r²SCAN shifted to the HSE06 gap gives Cs3F7La in Cm a calculated absorption onset relative to the band gap of 0.02 eV, a direct-transition absorption onset at α = 10 × 10⁴ cm⁻¹ of 1.85 eV, an α_dir(589 nm) of 22 per μm and an ideal solar conversion efficiency of a 0.5 micron thick PV cell without phonon-assisted absorption of 22.9 %.
r²SCAN shifted to the HSE06 gap gives FNpO in Pmmn a calculated absorption onset relative to the band gap of 0.08 eV, a direct-transition absorption onset at α = 10 × 10⁴ cm⁻¹ of 2.90 eV, an α_dir(589 nm) of 0.00 per μm and an ideal solar conversion efficiency of a 0.5 micron thick PV cell without phonon-assisted absorption of 6.7 %.
r²SCAN shifted to the HSE06 gap gives NpO12Pu3Rb4 in Immm a calculated absorption onset relative to the band gap of 0.26 eV, a direct-transition absorption onset at α = 10 × 10⁴ cm⁻¹ of 2.78 eV, an α_dir(589 nm) of 0.00 per μm and an ideal solar conversion efficiency of a 0.5 micron thick PV cell without phonon-assisted absorption of 8.1 %.
r²SCAN+rVV10 shifted to the HSE06 gap predicts that AtNZr in Pmmn has a calculated absorption onset relative to the band gap of 0.51 eV, a direct-transition absorption onset at α = 10 × 10⁴ cm⁻¹ of 3.13 eV, an α_dir(589 nm) of 1.0 per μm and an ideal solar conversion efficiency of a 0.5 micron thick PV cell without phonon-assisted absorption of 18.1 %.